First-principles data

Within MACE-MPA-0 (machine-learned potential), La$_3$Li$_2$Sn$_2$ (Immm) is found to have a cell volume (14 atoms) of 411.8 Å³.
Within r2SCAN, Zr$_3$O$_2$ (R$\bar{3}$m) is found to have a unit cell volume (hexagonal axes, 15 atoms) of 216.6 Å³.
Zr$_2$MoC (P$\bar{6}$m2) was studied in PBEsol, where its unit-cell volume equals 130.6 Å³ and its number of atoms in the cell equals 8.
Within r2SCAN+U, CuNi$_2$CrO$_6$ (I4$_1$/amd) is found to have a cell volume of 824.0 Å³ and a number of formula units Z of 8.
Within r2SCAN+rVV10, In$_2$MoS$_2$ (P3m1) is found to have a cell volume of 318.6 Å³ and a number of atoms in the cell of 15.
Within rVV10, HgTeCl (P$\bar{1}$) is found to have a unit-cell volume (Z = 2) of 194.1 Å³.
Ag$_3$NSeO$_3$ (R3c) was studied in r2SCAN+rVV10, where its volume of the unit cell (hexagonal axes, 48 atoms) equals 697.4 Å³.
Within r2SCAN, AlCa2O6Ti (P21/c, No. 14) is found to have a unit cell volume (Z = 2) of 215.2 Å³.